| compound | symmetry | functional | vibrational entropy (50 K) [J/(mol K)] | vibrational entropy (100 K) [J/(mol K)] | vibrational entropy (200 K) [J/(mol K)] | vibrational entropy (298 K) [J/(mol K)] | vibrational entropy (600 K) [J/(mol K)] | vibrational entropy (1000 K) [J/(mol K)] |
|---|---|---|---|---|---|---|---|---|
| Bi$_4$O$_7$ | No. 2 | r2SCAN meta-GGA | 41 | 107 | 220 | 307 | 482 | 617 |
| Sr2CrN3 | P-1 | r2SCAN meta-GGA | 10.2 | 38.4 | 91.8 | 134.4 | 225.0 | 297.6 |
| Cu$_4$(NH$_3$)(CN$_2$)$_2$ | No. 186 | r2SCAN meta-GGA | 36 | 99 | 204 | 284 | 456 | 602 |
| BaY$_2$MgO$_5$ | No. 71 | r2SCAN meta-GGA | 14.4 | 53.1 | 135.0 | 202.5 | 342.9 | 453.6 |
| Sr$_2$Cr$_3$O$_8$ | No. 2 | r2SCAN+U | 13 | 53 | 148 | 235 | 429 | 588 |
| Sn$_3$Se$_4$ | No. 166 | r2SCAN+rVV10 | 50.4 | 130.2 | 237.3 | 304.5 | 424.9 | 513.8 |
| ScWO$_4$ | No. 65 | r2SCAN+U | 5.4 | 23.4 | 67.8 | 107.4 | 196.2 | 268.8 |
| KTl(CN)4 | I41/a | r2SCAN meta-GGA | 54 | 122 | 231 | 307 | 452 | 566 |